## Al3PSb2 (I-4m2), +0.5% biaxial strain in the (110) plane
PBEsol results
lowest Γ-point phonon frequency excluding acoustic modes (imaginary reported as negative): 58.23 1/cm
κl,avg (300 K): 22.55 W/m·K
lattice thermal conductivity perpendicular to the c axis at 300 K: 25.20 W/m·K
direction-averaged lattice contribution to the thermal conductivity at 300 K with every element isotopically pure: 22.88 W/m·K

## G-phase Ti6Co16Si7
r2SCAN results
mean Bader effective charge QB of Ti: 1.39 e
mean Bader effective charge QB of Co: -0.56 e
mean Bader effective charge QB of Si: 0.09 e

## Mg2MnNbN4 (#10)
r2SCAN results
interband imaginary permittivity ε″ at 0.5 eV: 1.8
interband imaginary permittivity ε″ at 0.75 eV: 2.2
interband imaginary permittivity ε″ at 1 eV: 3.4
interband imaginary permittivity ε″ at 1.25 eV: 4.9
interband imaginary permittivity ε″ at 1.5 eV: 3.4
interband imaginary permittivity ε″ at 2 eV: 4.0

## Ra2BiNbO6 (R-3)
r2SCAN shifted to the HSE06 gap+SOC results
refractive index extrapolated to infinite wavelength: 2.30
electronic part of the relative permittivity (εel): 5.28
refractive index at 589 nm: 2.41
static electronic birefringence: 0.003
optical anisotropy Δn (589 nm): 0.002
Abbe's number: 13

## Ni7Pd5 (#12)
r2SCAN results
volume: 13 Å3/atom

## CsKAuSb (#11)
HLE16 results
orientationally averaged electronic relative permittivity εr,∞: 5.468
zero-frequency electronic refractive index (directional average): 2.338

## VNi5 (C2/m), +1.5% uniaxial strain along [001], other dimensions held
r2SCAN results
remark: without LO-TO splitting
highest Γ-point phonon frequency: 277 1/cm

## vacancy-ordered double perovskite Cs2PtCl6 (Fm-3m), holes
HSE06+SOC results
remark: The holes are so heavy that they may hop rather than move in bands, which the calculation assumes
Seebeck coefficient at 600 K and a carrier concentration of 1e+18 cm⁻³: 773 uV/K
Seebeck coefficient at 600 K and a carrier concentration of 1e+19 cm⁻³: 575 uV/K
Seebeck coefficient at 600 K and a carrier concentration of 1e+20 cm⁻³: 376 uV/K
Seebeck coefficient at 600 K and a carrier concentration of 1e+21 cm⁻³: 171 uV/K

## ZrPdCuSn (F-43m)
vdW-DF3-opt1 results
volume: 17 Å3/atom

## Hf3MoC4 (#166), (0001) slab, terminated by a half layer of Mo, with C beneath
r2SCAN results
tensile surface stress τ averaged over in-plane directions: -1.8 N/m

## BaAg2F8 (#97)
MS0 results
remark: doubtful
harmonic average of the effective mass of holes over crystal directions: 3.420 mₑ

## AgCuB2S4 (#82)
r2SCAN+rVV10 results
incompressibility: 113 GPa

## CaRhZnSi2 (#119)
r2SCAN results
EFG tensor eigenvalue Vzz for Ca: 0.01 ×10²¹ V/m²
EFG tensor eigenvalue Vzz for Rh: -2.36 ×10²¹ V/m²
EFG asymmetry parameter η at the Rh site: 0.00
EFG tensor eigenvalue Vzz for Zn: 0.34 ×10²¹ V/m²
EFG asymmetry parameter η at the Zn site: 0.00
magnitude of the Zn quadrupole coupling constant: 0.995 MHz

## Na3UV2S6 (#12)
r2SCAN results
ΔEf: -1.6 eV/atom

## KAg2VS4 (#121)
r2SCAN results
ΔEf: -0.8 eV/atom

## R-3m Y2C(0001) on R-3m SrSn2As2(0001)
r2SCAN+rVV10 results
ideal work of separation: 1.31 J/m²
minimum interfacial distance: 3.12 Å
work function of the film minus that of the substrate: 0.176 eV